First-principles data

With r2SCAN+rVV10 shifted to the HSE06 gap, we obtain for Tl3Sc2PuSe6 (space group C2/m) a refractive index at long wavelengths of 2.87, an electronic permittivity of 8.26, a refractive index at 589 nm of 3.28, a birefringence at long wavelengths of 0.056, a birefringence at 589 nm of 0.085 and an onset of direct absorption at 1 per μm of 1.80 eV. With r2SCAN+rVV10 shifted to the HSE06 gap, we obtain for C16H12BrMnN2O3S (space group #2) a refractive index at long wavelengths of 1.90, an electronic permittivity of 3.63, a refractive index at 589 nm of 2.01, a birefringence at long wavelengths of 0.247, a birefringence at 589 nm of 0.335 and an onset of direct absorption at 1 per μm of 2.44 eV. Calculations on CuAu-ordered Ga0.5Al0.5As with r2SCAN shifted to the HSE06 gap yield a refractive index at long wavelengths of 3.03, an electronic permittivity of 9.20, a refractive index at 589 nm of 3.45, a birefringence at long wavelengths of 0.001, a birefringence at 589 nm of 0.019 and an onset of direct absorption at 1 per μm of 1.96 eV. Calculations on BaUZrO6 (space group #163) with r2SCAN shifted to the HSE06 gap yield a refractive index at long wavelengths of 1.93, an electronic permittivity of 3.72, a refractive index at 589 nm of 1.97, a birefringence at long wavelengths of 0.144, a birefringence at 589 nm of 0.159 and a Abbe number of 30. Calculations on Zn3Fe2(SeO3)6 (space group #14) with r2SCAN+U shifted to the HSE06 gap yield a refractive index at long wavelengths of 1.93, an electronic permittivity of 3.71, a refractive index at 589 nm of 1.98, a birefringence at long wavelengths of 0.107, a birefringence at 589 nm of 0.122 and a Abbe number of 22. With r2SCAN+rVV10 shifted to the HSE06 gap, we obtain for Ba4As2S (space group #227) a refractive index at long wavelengths of 2.36, an electronic permittivity of 5.58, a refractive index at 589 nm of 2.78, an onset of direct absorption at 1 per μm of 2.12 eV, a calculated onset above band gap of 0.62 eV and an onset of direct absorption at 10 per μm of 2.51 eV. Experiment gives CaZn2Si2O7(H2O) (junitoite) a refractive index of 1.664 (at 589 nm). With r2SCAN shifted to the HSE06 gap, we obtain for junitoite (CaZn2Si2O7·H2O) a refractive index at long wavelengths of 1.65, an electronic permittivity of 2.71, a refractive index at 589 nm of 1.66, a birefringence at long wavelengths of 0.007, a birefringence at 589 nm of 0.007 and a Abbe number of 63. Calculations on Zr2TeS3 (space group C2/m) with r2SCAN+rVV10 shifted to the HSE06 gap yield a refractive index at long wavelengths of 3.38, an electronic permittivity of 11.4, a refractive index at 589 nm of 3.92, a birefringence at long wavelengths of 0.997, a birefringence at 589 nm of 2.251 and an onset of direct absorption at 1 per μm of 0.97 eV. With r2SCAN shifted to the HSE06 gap, we obtain for Pb3ZrTi2O9 (space group #8) a refractive index at long wavelengths of 2.35, an electronic permittivity of 5.54, a refractive index at 589 nm of 2.44, a birefringence at long wavelengths of 0.032, a birefringence at 589 nm of 0.037 and a Abbe number of 23. With r2SCAN shifted to the HSE06 gap, we obtain for RbNdF4 (space group Pnma) a refractive index at long wavelengths of 1.53, an electronic permittivity of 2.34, a refractive index at 589 nm of 1.54, a birefringence at long wavelengths of 0.008, a birefringence at 589 nm of 0.009 and a Abbe number of 94. Calculations on Li3CoO3 (space group P-1) with r2SCAN+U shifted to the HSE06 gap yield a refractive index at long wavelengths of 1.90, an electronic permittivity of 3.60, a refractive index at 589 nm of 1.97, a birefringence at long wavelengths of 0.220, a birefringence at 589 nm of 0.260 and a Abbe number of 15. With r2SCAN+rVV10 shifted to the HSE06 gap, we obtain for MgTe (space group #166) a refractive index at long wavelengths of 2.31, an electronic permittivity of 5.35, a refractive index at 589 nm of 2.46, a birefringence at long wavelengths of 0.014, a birefringence at 589 nm of 0.013 and a Abbe number of 12.